Calculated properties

crystal & space group & theory & result \\
\hline
TbRu2Ge2 & I4/mmm & r²SCAN & cell volume V (Z = 2) 176.4 Å³ \\
Mg2HgZnTe4 & Pmm2 & GGA-PBEsol & cell volume V 257.9 Å³; number of formula units Z 1 \\
wurtzite beryllia & - & r²SCAN+D3(BJ) & cell volume V 27.09 Å³; number of atoms in the cell 4 \\
NaInAs2 & P-421m & r²SCAN+rVV10 & cell volume V 205.5 Å³; number of formula units Z 2 \\
PdRuMoO6 & P1 & r²SCAN & cell volume V (72 atoms) 828.0 Å³; volume per atom 11.50 Å³ \\
HfPt11B3 & P-6m2 & r²SCAN & cell volume V 211.6 Å³; number of atoms in the cell 15 \\
MgCu2SiSe4 & Pmn21 & GGA-PBEsol & cell volume V (16 atoms) 345.2 Å³ \\
Ba2CaMoO6 & Fm-3m & r²SCAN & cell volume V 596.0 Å³; number of atoms in the cell 40; volume per atom 14.90 Å³ \\
defect chalcopyrite cadmium selenogallate & I-4 & r²SCAN & cell volume V 365.4 Å³; number of atoms in the cell 14 \\
ordered Sn0.25Si0.25Ge0.5 & R3m & GGA-PBEsol & cell volume V (hexagonal axes) 297.0 Å³; number of atoms in the cell 12 \\
ferroelectric thiourea (thiocarbamide) & - & HSE06+D3 & cell volume V 349.3 Å³; number of atoms in the cell 32; volume per atom 10.91 Å³ \\
ZnIn2GeP4 & I-42m & r²SCAN & cell volume V 363.8 Å³; number of atoms in the cell 16 \\